r²SCAN+U+rVV10 gives Sn2CrPbCl8 (P-1, No. 2) a calculated band-gap energy of 1.5 eV.

hybrid DFT (HSE06) predicts that Ac2FeSnO6 (P21/c) has a calculated band-gap energy of 2.6 eV.